First-principles data

We ran r2SCAN on tetragonal ScZr2 in I4/mmm, no. 139 and found that its volume of the unit cell (Z = 2) is 141.9 Å³.